r2SCAN0 predicts that SiB2O5 [C2] has a computed direct band gap of 10.33 eV and a calculated density of 3.15 g/cc.